DFT results

DFT (PBEsol) gives Zn3Al intermetallic (#166) (same cell size and shape as Au3Al) a direction-averaged Drude plasma frequency of 9.891 eV, a bare in-plane plasma frequency ωp,ab of 10.47 eV, a ħω_p,c of 8.615 eV, a direction-averaged ρλ of 7.062 10⁻¹⁶ Ω m², a resistivity–mean free path product in the basal plane of 6.469 10⁻¹⁶ Ω m² and a c-axis resistivity scaling figure of merit (ρ0λ) of 8.649 10⁻¹⁶ Ω m².